Ni2Nb4S8TeSe3 [P1, triclinic] / rVV10 / cell volume V: 374.9 Å³ / number of formula units Z: 1 / volume per atom: 20.83 Å³
Pb3Sn2CdTe6 [C2/m, monoclinic] / MACE-MPA-0 (machine-learned potential) / cell volume V (Z = 2): 801.3 Å³
SrBiO2Cl [Cmcm] / DFT (LDA) / cell volume V: 380.1 Å³ / number of formula units Z: 4
TlPaGeO5 [C2/c] / DFT-r2SCAN / cell volume V: 538.6 Å³ / number of atoms in the cell: 32 / volume per atom: 16.83 Å³